First-principles data

Task: estimate the PBEsol result for orthorhombic Au1 In1 Sr2 (space group Amm2).
Answer: cell volume V 251.4 Å³ and number of atoms in the cell 8

Task: estimate the r2SCAN result for rhombohedral Cu2 Ga7 La3 (space group R-3m).
Answer: cell volume V (hexagonal axes, 36 atoms) 700.9 Å³